Calculations on Fe substituting for Sr in beta-distrontium silicate (site 4e at 0.31 0.16 0.08) with r2SCAN with HSE06 band edges yield a (-1/-2) charge transition level above the VBM of 5.88 eV and a (-1/-2) charge transition level below the CBM of 0.46 eV.

Calculations on orthorhombic ScSn2 [Cmcm, no. 63] with PET-OMAD-S (machine-learned potential) (remark: without LO-TO splitting) yield a highest optical phonon frequency at Γ of 214 cm-1.

Calculations on trigonal YLuNi4Sb2 [P-3m1, no. 164] (2 + 2 superlattice) with AM05 yield a calculated VBM–CBM gap of 0.00 eV.

Calculations on Ca4RhBi [C2/c] with DFT (r2SCAN) yield a mean atomic volume of 31.1 Å³ per atom.

With r2SCAN+rVV10, we obtain for Sn2WO7 [P21] a mean atomic volume of 11.9 Å³ per atom.

With r2SCAN+rVV10, we obtain for the 121Sb Mössbauer spectrum of tetragonal Ba2Pd3SnSb4 [P-4m2, no. 115] a ⟨δ⟩ relative to InSb of -0.20 mm/s.

Calculations on tetragonal Sc4RuIr3 [I4/mmm, no. 139] with DFT (r2SCAN) yield a cell parameter a of 4.532 Å and a cell length c of 12.81 Å.

Calculations on Pm-3m SrTiO3(100) on Amm2 BaTiO3(100) with r2SCAN+rVV10 yield a work of interfacial separation of 2.97 J/m2, a shortest distance across the interface of 1.92 Å and a dipole potential step across the interface of -2.76 eV.

Calculations on Ti on Nb's site in Li8TaNb7O24 [R3] (site 9b at 0.17 0.83 0.11) with hybrid DFT (HSE06) (remark: further charges may be stable) yield a (+3/+2) charge transition level above the VBM of 1.29 eV, a (+3/+2) charge transition level below the CBM of 3.84 eV, a (+2/-1) charge transition level above the VBM of 1.34 eV and a (+2/-1) charge transition level below the CBM of 3.78 eV.

Calculations on Sc12AgAl3 [P4/mmm] with DFT (r2SCAN) yield a mean atomic volume of 21.9 Å³ per atom.

Calculations on monoclinic YCo3Ti2N4 [C2/m, no. 12] with DFT (r2SCAN) yield a calculated density of 6.20 g/cm3, a ΔE vs. competing phases of 122 meV atom⁻¹, a cohesive energy (E_coh) of 5.76 eV per atom and a DOS at the Fermi level of 0.30 per eV per atom.

With r2SCAN with HSE06 band edges, we obtain for Si substituting for Sb in weberite calcium pyroantimonate (site 4d at 0.25 0.25 0.75, in the growth that favours it most) (remark: further charges may be stable) a formation energy (E_F = E_g/2) of 1.81 eV.